Calculated properties

[r2SCAN] PuAlSiH [P-6m2]: Pu 6d projected DOS at the Fermi level (states/eV per Pu atom) = 0.046, Pu 5f projected DOS at the Fermi level (states/eV per Pu atom) = 0.20, Al 3p projected DOS at the Fermi level (states/eV per Al atom) = 0.019, Si 3p projected DOS at the Fermi level (states/eV per Si atom) = 0.011, H 1s projected DOS at the Fermi level (states/eV per H atom) = 0.002
[r2SCAN] Nd2O2(CN2) [P-3m1], at 300 K: a-axis κ_ph within one 100 nm crystallite = 7.7 W/m-K, intragrain lattice thermal conductivity along b for a grain size of 100 nm = 7.7 W/m-K, lattice contribution to the thermal conductivity along c within one grain of size 100 nm = 3.7 W/m-K
[r2SCAN] Nb4VRh5 [P4/mmm]: cell volume per atom = 15.2 Å³/atom
[SevenNet-l3i5+D3(BJ) (machine-learned potential)] Cs2PdO2 [Immm]: G_H = 23.19 GPa, VRH-averaged elastic modulus E = 61.35 GPa, VRH Poisson's ratio = 0.323, longitudinal wave velocity of the polycrystalline aggregate = 3.705 km/s, transverse elastic wave velocity in the polycrystal = 1.896 km/s, Debye temperature from elastic wave velocities = 229.9 K
[HSE06] non-crystalline HfO (atomic ratio Hf:O = 33.3:66.7), substitutional Lu impurity at the Hf site (LuHf) (remark: this method missed its lab check; a learned potential made the glass): trap level σ over sites (vertical transition 0 → -1, energies from E_v) = 0.31 eV
[HSE06] RbNd(CO3)2 [C2/c] (remark: 4f levels left out): calculated min. direct gap = 6.02 eV
[r2SCAN] CaAg5Zn2 [Immm]: EFG V_zz (Ca) = -2.05 ×10²¹ V/m², η_Q(Ca) = 0.35, magnitude of C_Q(Ca) = 2.02 MHz, max. NQR freq. (Ca) = 0.427 MHz, EFG V_zz (Zn) = 2.81 ×10²¹ V/m², η_Q(Zn) = 0.77
[r2SCAN] Al2S3 [Cc], at 600 K: lattice thermal conductivity along the a axis = 4.4 W/m-K, κ_ph ∥ b = 3.4 W/m-K, κ_lat (c axis) = 5.8 W/m-K
[r2SCAN shifted to the HSE06 gap] TbVO4 [I4_1/amd]: static refractive index n(0) = 2.03, ion-clamped dielectric constant = 4.12, real refractive index (589 nm) = 2.08, long-wavelength birefringence = 0.169, birefringence at 589 nm = 0.184, V-number = 29
[r2SCAN] LaPt4In(110) surface [F-43m], terminated by a half layer of Pt over LaPt2In: average surface stress (f_xx + f_yy)/2 (positive in tension) = 1.7 N/m
[r2SCAN with HSE06 band edges] ordered MgSn0.5Ge0.5P2 [I-4], vacant Ge site (VGe): (+/2+) level relative to the valence band maximum = 0.44 eV, (+/2+) level's depth below the conduction band minimum = 1.83 eV, (0/+) level relative to the valence band maximum = 0.54 eV, (0/+) level's depth below the conduction band minimum = 1.74 eV, (2-/0) level relative to the valence band maximum = 1.79 eV, (2-/0) level's depth below the conduction band minimum = 0.48 eV
[r2SCAN] Ho2SiO5 [P2_1/c] (remark: 4f levels left out): ∂E_g/∂p = 23.2 meV/GPa, calculated slope of E_g versus the natural logarithm of volume = -3.52 eV, calculated a_V (lowest direct gap) = -3.60 eV, hydrostatic bulk modulus = 152 GPa
[r2SCAN+rVV10] MgRu3B4 [P6_3/m]: magnetic moment = 0.00 μ_B/atom
[r2SCAN+rVV10] P-62m Pd2Si(11-21) on I-42d CuAlTe2(110): shortest nearest-neighbor distance across the interface = 2.36 Å, interfacial dipole = 0.46 eV
[r2SCAN+SOC] HfTiAl2 [P4/mmm], +3% shear strain between [001] and [110]: average DOS within approximately ±0.2 eV of the Fermi level = 0.725 states/eV per atom, average band velocity magnitude at E_F = 4.458 10⁵ m/s, strain energy E_s = 5.702 meV atom⁻¹, shearing stress (τ) = 3.496 GPa
[r2SCAN with HSE06 band edges] CuZn2AlSe4 [I-42m], Se vacancy: zero-phonon line for hole capture in charge state -1 = 1.76 eV, reorganisation energy λ for hole capture by a centre of charge -1 = 0.41 eV, average vibrational quantum for hole capture by a center of charge -1 = 19 meV, lower limit on the Huang–Rhys factor for hole capture by a center of charge -1 = 21.2, classical barrier for nonradiative hole capture in charge state -1 = 1.12 eV, E_em (radiative h⁺ capture, initial charge -1) = 1.35 eV
[r2SCAN] YZnAsO [P4/nmm]: distance to the convex hull = 0.0 meV atom⁻¹, atomization energy per atom = 4.86 eV per atom, ρ_calc = 5.91 g/cm^3
[HSE06 + SOC] C14H16N2O8Zn [P-1], electrons: peak relaxation-time-normalized power factor at room temperature = 7.3 ×10¹⁰ W/(m K² s), peak relaxation-time-normalized power factor at 600 K = 11 ×10¹⁰ W/(m K² s), peak relaxation-time-normalized power factor at 900 K = 12 ×10¹⁰ W/(m K² s)
[r2SCAN+rVV10] Zn2InCrS5 [P3m1]: magnetic moment = 0.00 μ_B/atom
[PBEsol] Sn7Si2C3 [P3m1], at 4 GPa: average DOS within approximately ±0.4 eV of the Fermi level = 0.388 states/eV per atom
[r2SCAN] Li6Zr6HCl18 [P1]: ⟨q_Bader⟩(Li) = 0.92 e, ⟨q_Bader⟩(Zr) = 1.54 e, ⟨q_Bader⟩(H) = -0.80 e, ⟨q_Bader⟩(Cl) = -0.78 e
[r2SCAN] ordered RhIn0.2Al0.8(001) surface [P4/mmm]: surface energy γ = 1.46 J m-2
[r2SCAN with HSE06 band edges] Ba2ZnO3 [C2/c], native O interstitial (O(i)) (remark: further charges may be stable): zero-phonon line for hole capture in charge state -2 = 2.21 eV
[r2SCAN] Ba2Ni2I [P-6m2] (remark: the magnetic order is undecided): maximum magnetic moment on an individual atom = 0.42 Bohr magnetons, saturation magnetisation μ_0M_s = 0.04 T, magnitude of the spin polarisation P at the Fermi energy = 26 %, min(E_non-FM) − E_FM = 0.0 meV per magnetic atom